DFT results

r²SCAN+rVV10 gives monoclinic AgMnTe₃ (C2/c) a formation energy from the elements of -0.20 eV per atom.
DFT-HSE06 predicts that NbPt (P4/mmm) (remark: doubtful: it includes the strain energy of another functional's geometry) has a formation energy from the elements of -0.77 eV per atom.
DFT-r2SCAN predicts that tetragonal BaAg₂In₆ (P4/mmm) has a formation energy from the elements of -0.20 eV per atom.
DFT-r2SCAN gives rhombohedral Y₂Zn₁₅Ga₂ (R3̄m) a formation energy from the elements of -0.28 eV per atom.
AM05 gives BaSrLaCa3 (I4/mmm) (remark: doubtful: it includes the strain energy of another functional's geometry) a formation energy from the elements of 0.10 eV per atom.
DFT-r2SCAN gives cubic Ta₄Ru₂N (Fd3̄m) a formation energy from the elements of -0.65 eV per atom.
r²SCAN+rVV10 gives orthorhombic WMo₃Te₈ (Imm2) a formation energy from the elements of -0.25 eV per atom.
DFT-PBEsol gives hexagonal Na₂AgCuTe₂ (P6̄m2) a formation energy from the elements of -0.44 eV per atom.
DFT-r2SCAN gives rhombohedral NaAlPb₂O₆ (R3) a formation energy from the elements of -1.68 eV per atom.
N12 gives monoclinic Lu₂ScCo₃C₆ (C2) a formation energy from the elements of -0.33 eV per atom.
DFT-PBEsol predicts that monoclinic Pt₄CoNiCu₈ (P2/m) has a formation energy from the elements of -0.03 eV per atom.
DFT-PBEsol predicts that GeSi2N4 (Fd-3m) has a formation energy from the elements of -0.85 eV per atom.